DFT results

According to SevenNet-0 (machine-learned potential), SrPbSn2O6 in #123 has a unit cell volume (10 atoms) of 139.6 Å³.

According to PBEsol, Al2AsP in #115 has a unit cell volume of 86.60 Å³ and a number of formula units Z of 1.